Calculated properties

r2SCAN+rVV10 predicts that Au(111) on TiB(101) (FeB structure) (remark: this method failed its lab check) has a work of separation (WoS) of 2.77 J m-2 and an angle of contact of 0 °.